DFT results

When TaAg₅Pt₃ (Imm2, no. 44) is calculated with PBEsol, the volume of the unit cell (18 atoms) is 289.7 Å³ and the volume per atom is 16.09 Å³. When Sr₂Ca₂AsPBr₂ (I4/mmm, no. 139) is calculated with PBE, the volume of the conventional unit cell (Z = 2) is 469.7 Å³. When Heusler LuNi2Sn (Fm-3m) is calculated with N12, the cell volume is 254.7 Å³ and the number of atoms in the cell is 16. When BaSrRhSi (R3m, no. 160) is calculated with r2SCAN, the unit cell volume (hexagonal axes) is 404.1 Å³, the number of atoms in the cell is 12 and the volume per atom is 33.67 Å³. We ran PET-OMAD-S (machine-learned potential) on In₃TiRh₄ (P4/mmm, no. 123) and found that its unit cell volume is 125.9 Å³, its number of atoms in the cell is 8 and its volume per atom is 15.74 Å³. We ran r2SCAN+rVV10 on Cs3PrTb2S6 (C2/m) and found that its volume of the unit cell (24 atoms) is 712.8 Å³. We ran PBEsol on ReNiGe (F4̄3m, no. 216) and found that its unit cell volume (12 atoms) is 174.5 Å³. We ran r2SCAN on Zr₂TaRu₅B₂ (P4/mbm, no. 127) and found that its unit cell volume is 276.0 Å³ and its number of formula units Z is 2. When silver gallium oxide (I4̄2d, no. 122) is calculated with r2SCAN, the cell volume (Z = 4) is 216.4 Å³ and the volume per atom is 13.52 Å³. When ordered SnSe₀.₇₅Te₀.₂₅ (Cmmm, no. 65) is calculated with PBEsol, the unit cell volume is 438.3 Å³ and the number of atoms in the cell is 16. When BaHCl₂ (P2/m, no. 10) is calculated with PET-MAD-S 1.6 (machine-learned potential), the unit-cell volume is 199.7 Å³ and the number of formula units Z is 2. When Hf₃Co₃Ge₂Si (P6̄, no. 174) is calculated with MACE-MPA-0 (machine-learned potential), the cell volume V (9 atoms) is 135.3 Å³ and the volume per atom is 15.03 Å³. We ran LDA on Si₇Ge₉ (P3m1, no. 156) and found that its unit-cell volume is 331.6 Å³ and its number of formula units Z is 1. When Mn₇O₈(AsO₄) (F4̄3m, no. 216) is calculated with r2SCAN+U, the unit cell volume (Z = 4) is 883.2 Å³. When La₆Al₃Se₁₄ (P3, no. 143) is calculated with r2SCAN+rVV10, the unit cell volume is 601.4 Å³, the number of formula units Z is 1 and the volume per atom is 26.15 Å³. When Sr₂Pt₈SbP₁₁ (P1, no. 1) is calculated with PBEsol, the unit cell volume is 388.4 Å³ and the number of formula units Z is 1. We ran PBE+U on Cs₂Co₄Zn₂O₇ (P4₂/mnm, no. 136) and found that its unit cell volume (30 atoms) is 434.7 Å³. We ran r2SCAN on NbCrB2 (Amm2) and found that its volume of the conventional unit cell is 79.08 Å³, its number of atoms in the cell is 8 and its volume per atom is 9.884 Å³. We ran PBEsol on Sb₄Ta₂O₁₁ (P1̄, no. 2) and found that its unit cell volume is 485.3 Å³ and its number of formula units Z is 2. We ran r2SCAN+rVV10 on Y₂O₂(SeO₃) (Cmc2₁, no. 36) and found that its unit-cell volume is 467.8 Å³ and its number of formula units Z is 4. We ran r2SCAN+U on LiCuCoF₆ (Cmmm, no. 65) and found that its cell volume is 398.5 Å³, its number of formula units Z is 4 and its volume per atom is 11.07 Å³. We ran r2SCAN+U on nickel titanate (P1, no. 1) and found that its unit-cell volume (30 atoms) is 303.6 Å³. We ran BEEF-vdW on Sr2CoZnO2S2 (P3m1) and found that its unit cell volume (Z = 1) is 157.1 Å³. When HfZr₂Sn₂N₂ (R3̄m, no. 166) is calculated with r2SCAN, the unit cell volume (hexagonal axes) is 349.2 Å³, the number of formula units Z is 3 and the volume per atom is 16.63 Å³. When SrMgAgSn₂ (I4̄m2, no. 119) is calculated with PBEsol+D3(BJ), the cell volume V is 245.5 Å³, the number of formula units Z is 2 and the volume per atom is 24.55 Å³. When Nb₂Co₈NiGa (P3m1, no. 156) is calculated with MACE-MPA-0 (machine-learned potential), the unit cell volume (12 atoms) is 147.6 Å³ and the volume per atom is 12.30 Å³. When InGaAlN3 (Cm) is calculated with HSE06, the volume of the unit cell (Z = 2) is 146.7 Å³. We ran r2SCAN on Hf2TaNbC4 (P2/m) and found that its volume of the unit cell is 94.16 Å³ and its number of formula units Z is 1. When Ca₂Au₂O₃ (Pmm2, no. 25) is calculated with r2SCAN, the unit cell volume is 1044 Å³ and the number of atoms in the cell is 70. We ran TPSS on BaSn₂Te₃ (P3̄m1, no. 164) and found that its volume of the unit cell is 218.0 Å³ and its number of atoms in the cell is 6. When AlB₃N₄ (Amm2, no. 38) is calculated with PBEsol, the volume of the unit cell (Z = 2) is 116.7 Å³. When Ba₄SeSH₄ (Cmmm, no. 65) is calculated with PBEsol, the cell volume is 450.0 Å³, the number of atoms in the cell is 20 and the volume per atom is 22.50 Å³.